Calculated properties

Crystal, Symmetry, Functional, Result
FeAlF5, "Cmcm, #63", r²SCAN+U, volume of the unit cell (28 atoms) 327.9 Å³; volume per atom 11.71 Å³
Th3Ni3Bi4, "I-43d, #220", r²SCAN+rVV10, unit-cell volume 927.6 Å³; number of formula units Z 4